[rVV10] WZrSe2Te2 (P3m1, #156): unit cell volume = 157.3 Å³, number of formula units Z = 1